crystal & space group & functional & result \\
\hline
trigonal Sc₄Ga₂CN & P3̄m1 & r²SCAN & unit cell volume 131.5 Å³; number of atoms in the cell 8 \\
SnSi3CGe3 & R3m & GGA-PBEsol & unit-cell volume (hexagonal axes, Z = 3) 476.1 Å³ \\
TaMnSi & Pnma & r²SCAN & cell volume (12 atoms) 166.4 Å³; volume per atom 13.87 Å³ \\
rhombohedral PtFe & R3̄m & SevenNet-0 (machine-learned potential) & conventional cell volume (hexagonal axes) 85.13 Å³; number of atoms in the cell 6 \\
rhombohedral TaReO₆ & R3 & r²SCAN & conventional cell volume (hexagonal axes) 324.2 Å³; number of formula units Z 3 \\
trigonal Hf₆O₂N & P3̄1m & r²SCAN & cell volume V (Z = 1) 137.5 Å³ \\
trigonal ordered InSe₀.₇₅S₀.₂₅ & P3m1 & PBE+D3(BJ) & cell volume (8 atoms) 228.0 Å³ \\
hexagonal ScCrS₃ & P6₃22 & HSE & conventional cell volume 191.5 Å³; number of atoms in the cell 10 \\
Ga2PbTe4 & C2/m & HSE12s & unit cell volume (14 atoms) 488.8 Å³ \\
orthorhombic La₃B₄ & Immm & r²SCAN & unit cell volume 277.1 Å³; number of formula units Z 2; volume per atom 19.79 Å³ \\
hexagonal tungsten diarsenide (WAs₂) & P6₃/mmc & r²SCAN & unit cell volume (Z = 2) 115.6 Å³ \\
rhombohedral Sc₂PC & R3̄m & SCAN & unit cell volume (hexagonal axes, 12 atoms) 186.1 Å³ \\
tetragonal KCu₂Ni₂S₃ & P4mm & r²SCAN & unit cell volume (8 atoms) 133.4 Å³ \\
NbWMoS6 & Cm & rVV10 & unit cell volume (18 atoms) 340.0 Å³ \\
rhombohedral CdInPS & R3m & PET-OMAD-S (machine-learned potential) & unit cell volume (hexagonal axes) 301.5 Å³; number of formula units Z 3; volume per atom 25.13 Å³ \\
orthorhombic NaTaO₂(OH)₂ & Fdd2 & r²SCAN+rVV10 & conventional cell volume (Z = 8) 609.9 Å³; volume per atom 9.530 Å³ \\
monoclinic Mg₂RuSi₂ & C2/m & r²SCAN & unit cell volume 335.4 Å³; number of formula units Z 4 \\
triclinic Co₃Nb₂O₈ & P1̄ & GGA-PBEsol & unit cell volume (13 atoms) 137.7 Å³ \\
monoclinic NbRu₄Mo & C2/m & r²SCAN & unit cell volume 177.8 Å³; number of formula units Z 2 \\
rhombohedral LiBaCl₃ & R3̄c & r²SCAN+rVV10 & conventional cell volume (hexagonal axes, Z = 6) 694.2 Å³; volume per atom 23.14 Å³ \\
tetragonal ordered Zr₀.₇₅Hf₀.₂₅O₂ & P4/mmm & SevenNet-l3i5 (machine-learned potential) & cell volume 135.1 Å³; number of atoms in the cell 12 \\
fluorite-type stannic oxide & - & AM05 & unit cell volume (12 atoms) 131.9 Å³ \\
DyZr2N3 & P-3m1 & r²SCAN & cell volume V 76.71 Å³; number of formula units Z 1; volume per atom 12.79 Å³ \\
Pt2Ga2Te5 & C2/m & r²SCAN+rVV10 & unit cell volume 487.6 Å³; number of formula units Z 2; volume per atom 27.09 Å³ \\
monoclinic PbHgSTe & Cm & LDA & conventional cell volume 430.1 Å³; number of formula units Z 4 \\
orthorhombic LaYAl₂O₆ & Imm2 & GGA-PBEsol & unit cell volume (20 atoms) 209.4 Å³ \\
orthorhombic Al₂NP & Pmm2 & GGA-PBEsol & cell volume 173.5 Å³; number of formula units Z 3; volume per atom 14.46 Å³ \\
tetragonal Ta₄Fe₂NiPdSn₄ & I4̄ & r²SCAN+rVV10 & volume of the conventional unit cell 429.8 Å³; number of atoms in the cell 24; volume per atom 17.91 Å³ \\
tetragonal Ba₂CaSb₂ & I4̄2d & r²SCAN+rVV10 & unit cell volume 3174 Å³; number of formula units Z 16 \\
trigonal InGaPSb & P3m1 & PBE0-1/3 & unit-cell volume 107.3 Å³; number of formula units Z 1 \\
PbSnZnSe3 & Imm2 & SevenNet-0 (machine-learned potential) & cell volume V (Z = 2) 308.8 Å³; volume per atom 25.74 Å³ \\
rhombohedral WTaCo₃Ir & R3m & GGA-PBEsol & volume of the unit cell (hexagonal axes) 231.4 Å³; number of formula units Z 3; volume per atom 12.86 Å³ \\